{"formula": "Pb3O5Te", "sg": "Cmc2_1, No. 36", "xc": "r²SCAN", "volume of the unit cell [Å³]": 706.7, "number of atoms in the cell": 36}
{"formula": "AlIn3As2Sb2", "sg": "P3m1, No. 156", "xc": "PBEsol", "volume of the unit cell [Å³]": 239.3, "number of atoms in the cell": 8, "volume per atom [Å³]": 29.92}